Compound, Functional, Remark, 300 K thermopower [uV/K]
amorphous Al75W25, r2SCAN, a learned potential made the glass; some cells are partly ordered; not converged, 0.7